At the r2SCAN meta-GGA level, Hf2Zr4In3N3 (C2/c) shows a bare plasma frequency ω_pl of 3.42 eV, a Fermi velocity v_F (rms) of 4.47 ×10⁵ m/s, a λ × ρ_0 of 19.9 ×10⁻¹⁶ Ω m², a minimum plasma frequency of 3.29 eV, a largest intraband plasma frequency of 3.49 eV and a resistivity × MFP along the best axis of 18.8 ×10⁻¹⁶ Ω m².
According to r2SCAN meta-GGA, YTh2P3 (Immm) has a bare plasma frequency ω_pl of 4.95 eV, a Fermi velocity v_F (rms) of 7.31 ×10⁵ m/s, a λ × ρ_0 of 15.0 ×10⁻¹⁶ Ω m², a minimum plasma frequency of 4.80 eV, a largest intraband plasma frequency of 5.08 eV and a resistivity × MFP along the best axis of 14.6 ×10⁻¹⁶ Ω m².